DFT results

| compound | symmetry | method | remark | result |
|---|---|---|---|---|
| SnAlZr6 | P-6m2, no. 187 | r2SCAN meta-GGA | - | volume of the unit cell 173.8 Å³; number of atoms in the cell 8 |
| orpiment (arsenic trisulfide) | - | LAK | - | volume of the unit cell (Z = 4) 538.6 Å³; volume per atom 26.93 Å³ |
| Al (aluminum) | - | GGA-PBEsol | - | volume of the unit cell 64.99 Å³; number of atoms in the cell 4; volume per atom 16.25 Å³ |
| V2Ag3LiK2O8 | P-4, no. 81 | MACE-MPA-0+D3(BJ) (machine-learned potential) | doubtful: it relaxed to a cell whose proportions differ from the given one's by over 8% | volume of the unit cell (Z = 1) 236.2 Å³ |
| H8N2ClF | F-43m | r2SCAN meta-GGA | - | volume of the unit cell 369.8 Å³; number of atoms in the cell 48 |
| CuPt2Ti | I4/mmm, no. 139 | r2SCAN+SOC | - | volume of the unit cell 113.6 Å³; number of formula units Z 2; volume per atom 14.20 Å³ |
| Ce2S2Te | I4/mmm, no. 139 | GGA-PBEsol | - | volume of the unit cell 264.7 Å³; number of atoms in the cell 10 |
| zinc-blende ZnS | F-43m | GGA-PBE | - | volume of the unit cell 161.4 Å³; number of atoms in the cell 8 |